Computed values

r2SCAN+rVV10 shifted to the HSE06 gap run on CsRbPtTe2 (space group Imm2) finished: refractive index in the long-wavelength limit = 2.51, high-frequency dielectric constant ε_∞ = 6.32, refractive index at a wavelength of 589 nm = 2.87, birefringence in the long-wavelength limit = 0.738, 589 nm birefringence = 1.172, lowest photon energy with direct absorption coefficient α_dir ≥ 1 μm⁻¹ = 2.41 eV
r2SCAN shifted to the HSE06 gap run on IrScBaO6 (space group P312) finished: refractive index in the long-wavelength limit = 2.74, high-frequency dielectric constant ε_∞ = 7.49, refractive index at a wavelength of 589 nm = 2.46, birefringence in the long-wavelength limit = 0.645, 589 nm birefringence = 1.269, lowest photon energy with direct absorption coefficient α_dir ≥ 1 μm⁻¹ = 1.37 eV
r2SCAN+U shifted to the HSE06 gap run on Ta3CeO9 (space group C2/m) finished: refractive index in the long-wavelength limit = 2.15, high-frequency dielectric constant ε_∞ = 4.64, refractive index at a wavelength of 589 nm = 2.21, birefringence in the long-wavelength limit = 0.097, 589 nm birefringence = 0.105, lowest photon energy with direct absorption coefficient α_dir ≥ 1 μm⁻¹ = 2.83 eV
r2SCAN+rVV10 shifted to the HSE06 gap run on VAg3Se4 (space group P-43m) finished: refractive index in the long-wavelength limit = 2.59, high-frequency dielectric constant ε_∞ = 6.70, refractive index at a wavelength of 589 nm = 3.36, lowest photon energy with direct absorption coefficient α_dir ≥ 1 μm⁻¹ = 2.04 eV, calculated absorption edge offset above E_g = 0.47 eV, lowest photon energy with direct absorption coefficient α_dir ≥ 10 μm⁻¹ = 2.24 eV
r2SCAN shifted to the HSE06 gap run on Rh2SrP2 (space group P3221) finished: refractive index in the long-wavelength limit = 5.96, high-frequency dielectric constant ε_∞ = 35.5, refractive index at a wavelength of 589 nm = 3.52, birefringence in the long-wavelength limit = 0.441, 589 nm birefringence = 1.150, lowest photon energy with direct absorption coefficient α_dir ≥ 1 μm⁻¹ = 0.60 eV
r2SCAN+rVV10 shifted to the HSE06 gap run on Li3AsO4·8H2O (space group P1) finished: refractive index in the long-wavelength limit = 1.49, high-frequency dielectric constant ε_∞ = 2.23, refractive index at a wavelength of 589 nm = 1.50, birefringence in the long-wavelength limit = 0.008, 589 nm birefringence = 0.008, constringence = 70
r2SCAN shifted to the HSE06 gap run on ScAuBa2O6 (space group Fm-3m) finished: refractive index in the long-wavelength limit = 2.33, high-frequency dielectric constant ε_∞ = 5.44, refractive index at a wavelength of 589 nm = 2.47, constringence = 11, lowest photon energy with direct absorption coefficient α_dir ≥ 1 μm⁻¹ = 3.02 eV, calculated absorption edge offset above E_g = 0.05 eV
r2SCAN+rVV10 shifted to the HSE06 gap run on BiCa2Rb2As (space group P4mm) finished: refractive index in the long-wavelength limit = 2.50, high-frequency dielectric constant ε_∞ = 6.25, refractive index at a wavelength of 589 nm = 3.02, birefringence in the long-wavelength limit = 0.015, 589 nm birefringence = 0.100, lowest photon energy with direct absorption coefficient α_dir ≥ 1 μm⁻¹ = 1.77 eV